Simulation summary

With r²SCAN, we obtain for Bi3Pb2Zn2As in No. 5 an average distance from the Pb site to its 4 nearest neighbors of 2.950 Å.